[r²SCAN] EuAuAl in Pnma: volume = 22.4 Å³ per atom
[r2SCAN+rVV10] RbLiBi₂Se₄ in #63: mean Bader charge (Rb) = 0.81 e, mean Bader charge (Li) = 0.87 e, mean Bader charge (Bi) = 1.18 e, mean Bader charge (Se) = -1.01 e
[r2SCAN+rVV10 with HSE06 band edges] osmium diantimonide (110) (Pnnm) on aluminum antimonide (110) (F4̄3m): valence offset (film less substrate) = -0.29 eV, conduction offset (film less substrate) = -0.96 eV
[r2SCAN + spin-orbit coupling] RbSr(CO₃)F in #187, holes in the valence band: Seebeck coefficient at 600 K (doping 1e+18 per cm³) = 723 μV/K, Seebeck coefficient at 600 K (doping 1e+19 per cm³) = 524 μV/K, Seebeck coefficient at 600 K (doping 1e+20 per cm³) = 326 μV/K, Seebeck coefficient at 600 K (doping 1e+21 per cm³) = 131 μV/K
[r2SCAN+rVV10] CsRbGeTe₃ in #12: field gradient Vzz (Cs) = 5.88 ×10²¹ V/m², field gradient's asymmetry (Cs) = 0.11, quadrupole coupling size (Cs) = 0.487 MHz, highest NQR line (Cs) = 0.104 MHz, field gradient Vzz (Rb) = 1.95 ×10²¹ V/m², field gradient's asymmetry (Rb) = 0.08
[r²SCAN] amorphous Si₂₄.₉P₄.₆Al₃.₆O₆₆.₈ (remark: a learned potential made the glass): static dielectric constant = 4.045
[r2SCAN+rVV10] K₂GdCl₅ in #62: energy above hull = 0.0 meV/atom, cohesive energy = 4.14 eV/atom, density = 3.27 g/cm³
[BEEF-vdW] PrRu₄P₁₂ in #204: formation energy = -0.62 eV per atom
[r²SCAN] yttrium monosilicide/boron phosphide (110) contact: interface energy = 0.535 J/m²
[r²SCAN] YCoPd2Ga4 in R-3m: nearest neighbours (Co–Ga) = 2.53 Å, nearest neighbours (Pd–Ga) = 2.53 Å, nearest neighbours (Y–Ga) = 2.99 Å
[HSE] (NH₄)₂PuCl₆ in #225: calculated least direct gap = 3.12 eV
[GGA-PBEsol] Ba₃HfZrTiO₉ in #156 (remark: doubtful: two programs disagree under PBEsol): static dielectric constant = 80.9
[r2SCAN shifted to the HSE06 gap + spin-orbit coupling] KAtBr₂ in #166: refractive index at long wavelengths = 1.79, electronic permittivity = 3.21, refractive index at 589 nm = 1.88, birefringence at long wavelengths = 0.574, birefringence at 589 nm = 0.701, onset of direct absorption at 1 per μm = 2.68 eV
[r²SCAN] BiScS2 in R-3m (remark: has imaginary modes; without LO-TO splitting): highest zone-center phonon frequency = 344 cm⁻¹
[r2SCAN+rVV10] TmScIn₂Te₄ in #10: mean Bader charge (Tm) = 1.75 e, mean Bader charge (Sc) = 1.67 e, mean Bader charge (In) = 0.57 e, mean Bader charge (Te) = -1.14 e
[r2SCAN+rVV10] Ba₆PN₂ in #12: volume = 39.3 Å³ per atom